Computed values

- ScMgRhGa in F-43m: r2SCAN meta-GGA minimum Mg–Rh interatomic distance 2.79 Å, minimum Sc–Ga interatomic distance 2.79 Å, minimum Sc–Rh interatomic distance 2.79 Å
- Ba2MnInS5 in Cmc21: r2SCAN+rVV10 B/G 2.98, P-wave velocity V_P 3.87 km/s, shear wave velocity 1.86 km/s, Debye sound velocity v_D 2.09 km/s, Debye temperature T_D 213 K, theoretical minimum κ_L 0.49 W/(m·K)
- SrMgAg2Zn2 in P-3m1: DFT-LDA N(E) within ~0.2 eV of E_F 0.420 states/eV per atom
- Ga4SiO8 in C2/m: r2SCAN meta-GGA ω_LO,max 949 1/cm
- Te2SO3 in P1: r2SCAN+rVV10 heat of formation -0.8 eV per atom
- LaCrGeO5 in Pbam: r2SCAN+U electron occupation of the 4s subshell per germanium atom 0.6, germanium 4s band centre (filled states only, valence band top at zero) -8.47 eV, electron occupation of the 4p subshell per germanium atom 1.0, germanium 4p band centre (filled states only, valence band top at zero) -5.46 eV, electron occupation of the 2p subshell per oxygen atom 4.9, oxygen 2p band centre (filled states only, valence band top at zero) -3.47 eV
- La2Fe2In in Immm: r2SCAN meta-GGA heat of formation 0.0 eV per atom
- Al(100) (Fm-3m) deposited on W(100) (Im-3m): r2SCAN+rVV10 work of separation (WoS) 4.85 J/m2, minimum interfacial distance 2.64 Å, CPD -0.0540 eV
- CeNp5P6 in C2/m: HSE06 hybrid DFT calculated E_gap 0.0 eV
- MnZn2 in P6/mmm: r2SCAN meta-GGA free-carrier plasma frequency 4.09 eV, RMS Fermi velocity 5.53 ×10⁵ m/s, ρλ 17.4 ×10⁻¹⁶ Ω m², smallest intraband plasma frequency 3.90 eV, highest plasma frequency ω_p in any direction 4.45 eV, product of resistivity and electron mean free path along the most favourable axis 15.5 ×10⁻¹⁶ Ω m²
- HgScAu in Cmcm: SG4 cell volume per atom 19 Å³/atom
- Bi3P in R3m: r2SCAN+rVV10 real dielectric function ε_1(633 nm) -1.0, optical dielectric constant (imaginary part, 633 nm) 44
- HfPdPtAu in I-4m2: PBEsol + spin-orbit coupling ω_p (E ∥ a) 4.2 eV, Drude plasma energy ħω_p in the c direction 5.4 eV
- BeNi2Si in P4/mmm: PBEsol+DMFT long-time d-shell moment in the paramagnet (maximum over sites) 0.034 Bohr magnetons, max. d-shell μ_inst 0.926 Bohr magnetons, ratio of the quasiparticle effective mass to the band mass 1.139
- BiZn2VO6 in P-1, Pb_Bi defect: HSE06 hybrid DFT (+1/0) donor level above the valence band 1.26 eV, (+1/0) donor level below the conduction band 2.79 eV, (0/-1) acceptor level above the valence band 1.43 eV, (0/-1) acceptor level below the conduction band 2.62 eV
- Y2FeIr4B4 in Fmmm: r2SCAN meta-GGA absorption cross section per unit volume of a small sphere in water from 400 to 700 nm 13 μm²/μm³, absorption cross section per unit volume of a small sphere in water from 700 to 1350 nm 3.7 μm²/μm³
- C-type GaP3O9 in Cc: r2SCAN shifted to the HSE06 gap RI at 589 nm (along b) 1.61, refractive index at 589 nm in a direction 60° from the a axis 1.62, index of refraction at 589 nm for light polarized 23° from the c-axis 1.63
- C5H6N2S in C2/c: r2SCAN+rVV10 mean Bader basin volume V_Bader of C 10.2 Å3, mean Bader basin volume V_Bader of H 4.7 Å3, mean Bader basin volume V_Bader of N 15.3 Å3, mean Bader basin volume V_Bader of S 29.7 Å3
- Ca7Sn3O2 in Cmmm: r2SCAN meta-GGA electron occupation of the 5s subshell per tin atom 1.7, barycentre of the filled part of the Sn 5s band referenced to the Fermi energy -7.07 eV, electron occupation of the 5p subshell per tin atom 4.1, barycentre of the filled part of the Sn 5p band referenced to the Fermi energy -1.62 eV, electron occupation of the 2p subshell per oxygen atom 5.4, barycentre of the filled part of the O 2p band referenced to the Fermi energy -4.75 eV
- Mg2ScNi3 in P4/mmm: vdW-DF-cx N(E) within ~0.2 eV of E_F 0.599 states/eV per atom
- RbLiBeTe2 in I-4m2: HSE06 hybrid DFT calculated direct band gap 2.92 eV
- Sr2HfS4 in Pbam: PET-OMat-S (machine-learned potential) softest optical mode frequency at q = 0 (negative if unstable) -32.21 1/cm
- Sr8PtN4 in R-3m: r2SCAN+rVV10 real dielectric function ε_1(633 nm) 6.0, optical dielectric constant (imaginary part, 633 nm) 5.9
- PbMnZrO5 in P3: r2SCAN+U+rVV10 (remark: the magnetic order is undecided) magnetic moment 0.4 μ_B/atom